DFT results

intermetallic CeRh4In3 (No. 123) by PBE → shear modulus 19.7 GPa, Young's modulus 56 GPa
intermetallic CaCu (No. 194) by PBEsol → phonon-limited resistivity at 300 K 9.6 μΩ cm
thallium zinc selenide Tl2Zn3Se4 (No. 21) by r2SCAN+rVV10 → volume 24.6 Å³ per atom
ordered Sn2.5Si0.5O6P (No. 45) by r2SCAN+rVV10 → magnetic moment 0.00 μB per atom
zirconium molybdenum nitride ZrMoN2 (No. 164), -1% uniaxial strain along [0001] by PBEsol → density of states within about 0.2 eV of the Fermi level 0.326 states/eV per atom, energy relative to the unstrained cell 2.213 meV/atom, uniaxial stress, positive in tension -6.168 GPa
LaW2Os2B4 (P-4) by PBE → formation energy -0.28 eV per atom
cesium palladium silicide CsPdSi (No. 12) by r2SCAN+rVV10 → density 5.17 g/cm³, energy above competing phases 27 meV/atom, cohesive energy 3.73 eV/atom, states at Fermi level 0.41 per eV per atom
sodium strontium bismuth oxide Na2SrBi2O5 (No. 5) by r2SCAN+rVV10 → magnetic moment 0.00 μB per atom
B3 TiC by vdW-DF-cx (remark: doubtful) → hole mass (harmonic mean over directions) 0.859 m_e
3C-SiC (No. 216), at 8 GPa by PBE → Poisson's ratio (Hill average) 0.185, longitudinal speed of sound in a polycrystal 12.36 km/s, transverse speed of sound in a polycrystal 7.684 km/s, elastic Debye temperature 1165 K; vs observed: SiC (3C, F-43m) at ambient pressure: Debye temperature 1200 K (quoted as acoustic-phonon Debye temperature, approximate); SiC (cubic, F-43m) at ambient pressure: longitudinal speed of sound 11.2 km/s; SiC (phase not stated) at ambient pressure: transverse speed of sound 7.2 km/s (ceramic, armour-grade tile, density 3.155 g/cm3, ultrasonic); SiC (β, cubic, F-43m) at ambient pressure: Poisson's ratio 0.16 (polycrystal, CVD material)
intermetallic MoIrCo2 (No. 123), on the lattice of TaIrCo2 by r²SCAN → density of states within about 0.2 eV of the Fermi level 0.726 states/eV per atom, mean Fermi velocity 3.175 10⁵ m/s, spin polarisation near the Fermi level 25.34 %, largest spin moment on one atom 0.958 μB
HgPb3F8 (Pm-3m) by LDA → formation energy -2.29 eV per atom